Simulation summary

compound & space group & theory & wavelength of the reflectance dip [nm] & R at the reflectance dip [%] \\
\hline
Li$_2$YScAg$_2$In$_2$ & P$\bar{4}$m2, tetragonal & DFT-r2SCAN & 510 & 43 \\